Calculated properties

According to r²SCAN+rVV10, monoclinic Cd1 Cl6 Rb1 Ru1 (C2, no. 5) has a volume of 28.9 Å³ per atom.